Simulation summary

C$_3$MoTa$_2$W (R3m)
functional: PET-OMat-S (machine-learned potential)
bulk modulus: 281 GPa

Ba$_8$FRh$_3$ (R$\bar{3}$m)
functional: r2SCAN+rVV10
electrons outside the atoms per formula unit: 0.13

AsS$_2$Sc$_4$Si (P2/m)
functional: r2SCAN meta-GGA
interband ε2 (3 eV): 9.0
interband ε2 (5 eV): 6.7

a-Si$_{0.74}$Te$_{0.26}$O$_2$
functional: r2SCAN+rVV10
remark: a learned potential made the glass
harmonic heat capacity (100 K): 0.223 J/(g K)
harmonic heat capacity (150 K): 0.333 J/(g K)
harmonic heat capacity (200 K): 0.422 J/(g K)
harmonic heat capacity (250 K): 0.496 J/(g K)
harmonic heat capacity (300 K): 0.556 J/(g K)
harmonic heat capacity (400 K): 0.646 J/(g K)